* indium phosphide/InP0.6875Sb0.3125 heterostructure on InP(001): HSE06 with spin–orbit coupling electron barrier from the first layer into the second -0.0310 eV, calculated first layer's gap 1.38 eV
* monoclinic strontium selenate (SrSeO4) (No. 14): GW (G0W0 from r2SCAN) calculated band gap 7.39 eV
* orthorhombic ordered Mg0.5Hg0.5S (No. 33): r2SCAN meta-GGA mean longitudinal polar phonon 28 meV
* amorphous O45.45Hf18.18Si18.18N18.18, Cl substitutional on O (Cl_O), mean over sites: HSE06 hybrid DFT (remark: this method missed its lab check in oxides; a learned potential made the glass; only 1 of 6 sites gave a value) vertical level above valence band (charge -1 to 0) 0.85 eV, vertical level below conduction band (charge -1 to 0) 3.77 eV
* fluorite calcium fluoride, vacancy-O pair (V_F–O_F): r2SCAN meta-GGA (remark: the host may rearrange around O_F–v_F(+2); the host may rearrange around O_F(+1)) binding energy (positive if they attract) (O_F(+1) + v_F(+1) → O_F–v_F(+2)) -0.39 eV
* C10H22O2 (P21/c): r2SCAN+rVV10 elastic constant (C11) 20.2 GPa, elastic constant (C12) 8.4 GPa, elastic constant (C13) 14.2 GPa, elastic constant (C22) 33.6 GPa, elastic constant (C23) 8.9 GPa, elastic constant (C33) 22.9 GPa
* monoclinic La3Ag2In2 intermetallic (No. 12): r2SCAN meta-GGA reflectance (450 nm) 48 %, reflectance (550 nm) 53 %, reflectance (633 nm) 57 %, reflectance (650 nm) 57 %
* tetragonal lanthanum iridium iron boride LaIrFeB2 (No. 119), on the lattice of ScIrFeB2: MVS calculated band gap 0.00 eV
* rhombohedral barium fluoride BaF4 (No. 166): r2SCAN meta-GGA mean Bader basin volume (Ba) 22.3 Å³, mean Bader basin volume (F) 12.0 Å³
* cadmium cyanamide (01-12) (R-3m) contacted by hafnium monosilicide (210) (Pnma): r2SCAN+rVV10 with HSE06 band edges (remark: this method failed a lab check: a barrier's change between two metals on one substrate) electron barrier 1.74 eV, hole barrier 1.85 eV
* LiSr3Be3(BO3)3F4 (R3m): r2SCAN meta-GGA (remark: signs depend on the cell's orientation) Pockels coefficient (r33) -0.90 pm/V, Pockels coefficient (r22) -0.87 pm/V, Pockels coefficient (r13) -0.10 pm/V, Pockels coefficient (r51) -0.08 pm/V
* tetragonal ruthenium palladium nickel germanide RuPdNi2Ge2 (No. 99): r2SCAN meta-GGA density 9.899 g/cm³, mean distance to the nearest neighbour 2.394 Å, lattice constant a 3.558 Å, lattice constant c 6.229 Å, mean distance from the Ru site to its 13 nearest neighbours 2.814 Å
* SrAu2SnSe4 (I222): HSE06 with spin–orbit coupling undoped Seebeck coefficient (a, 600 K) -775 μV/K, undoped Seebeck coefficient (a, 900 K) -406 μV/K, undoped Seebeck coefficient (b, 900 K) 142 μV/K, undoped Seebeck coefficient (c, 600 K) 487 μV/K, undoped Seebeck coefficient (c, 900 K) 446 μV/K
* monoclinic ordered Ta0.5Nb0.5As (No. 7): DFT (PBEsol) shear modulus (Hill average) 104.8 GPa, Young's modulus (Hill average) 264.4 GPa, highest zone-centre vibration of the computed cell 295.8 cm⁻¹, energy of mixing from TaAs and NbAs in the I41md structure -1.864 meV/atom, Poisson's ratio (Hill average) 0.261, longitudinal speed of sound in a polycrystal 5.611 km/s
* amorphous In2O3–SnO2–Ga2O3 (44.1 mol% In2O3, 42.5 mol% SnO2, 13.4 mol% Ga2O3): r2SCAN+rVV10 (remark: a learned potential made the glass) density 6.646 g/cm³, Young's modulus 122.057 GPa, mean coordination of the cations 5.643, mean bond length 2.101 Å, formation energy -1.818 eV/atom
* HfTiSi2 (Pmn21): r2SCAN meta-GGA electrons per atom (filled shells, Hf 5d) 3.3, band centre from the Fermi level (filled shells, Hf 5d) -2.73 eV, electrons per atom (filled shells, Ti 3d) 3.1, band centre from the Fermi level (filled shells, Ti 3d) -2.01 eV, electrons per atom (filled shells, Si 3p) 2.9, band centre from the Fermi level (filled shells, Si 3p) -4.08 eV
* Li6RuH8 (Fm-3m): HSE06 hybrid DFT calculated band gap 2.61 eV
* trigonal BaFeSO6 (No. 149): mBEEF (remark: doubtful) hole mass (harmonic mean over directions) 2.666 m_e
* gallium nitride (0001) covered by ZrIr2: r2SCAN meta-GGA interface energy 1.09 J/m²
* orthorhombic CoIr2 intermetallic (No. 71): r2SCAN meta-GGA shear modulus 169 GPa, Young's modulus 427 GPa, Poisson ratio 0.26, density 18.6 g/cm³, hydrostatic bulk modulus 300 GPa, universal anisotropy index 0.41
* rhombohedral strontium calcium arsenide SrCa8As6 (No. 148), vacancy on the As sublattice (V_As): DD-RSH-CAM (remark: further charges may be stable) transition level above valence band (+2/+1) 0.78 eV, transition level below conduction band (+2/+1) 1.55 eV
* orthorhombic ordered TlI0.5Cl0.5 (No. 38), -1% biaxial strain in the (001) plane: DFT-LDA volume 31.1 Å³ per atom
* tetragonal nickel zinc telluride Ni5ZnTe (No. 123): r2SCAN meta-GGA bulk modulus 161 GPa
* orthorhombic Ba2Bi3 intermetallic (No. 71), (031) surface: r2SCAN+rVV10 surface energy 0.60 J/m²